Calculated properties

## antipolar orthorhombic HfO2, point defect Hf_{i}
HSE06 hybrid DFT results
0–0 transition energy for hole capture starting from charge state +3: 3.69 eV
relaxation energy E_rel (hole capture, initial charge +3): 0.71 eV
average phonon energy for hole capture in charge state +3: 74 meV
classical activation energy for non-radiative capture of a hole by the defect with charge +3: 3.10 eV
PL band maximum ħω_max for radiative capture of a VBM hole in charge state +3: 2.98 eV
emission linewidth at room temperature for hole capture by the +3 charge state: 0.57 eV

## crystalline MoPd on amorphous HfSiO4
r2SCAN meta-GGA results
remark: a learned potential made the glass
work function of the separated electrode: 4.572 eV
work of separation with slabs frozen at the interface geometry: 1.231 J/m2

## Sn2TiS4Se2 (No. 164)
rVV10 results
E_f: -0.69 eV atom⁻¹

## diamond-cubic Ge (Fd-3m), B on Ge's site
HSE06 hybrid DFT results
total spin moment for q = -1: 0 μB

## ordered GaSb0.75As0.25 (No. 121)
r²SCAN+rVV10 results
average electron effective mass: 0.07 mₑ

## ZnGeF4 (No. 2)
r²SCAN+rVV10 and r²SCAN results
Fröhlich polaron constant α of conduction electrons: 4.37
stabilisation energy of the electron polaron: 192 meV
polaron effective mass m*_p (electron): 2.4 mₑ
hole Fröhlich parameter α_h: 8.90
mean LO phonon frequency ω_LO: 41 meV

## LiCa3O (Pm-3m), (100) surface
r2SCAN meta-GGA results
γ_surf: 0.50 J/m2

## Ag9PtPd2 (No. 123)
r2SCAN meta-GGA results
real relative permittivity (n² − k²) at 633 nm: -10
imaginary dielectric function ε_2(633 nm): 12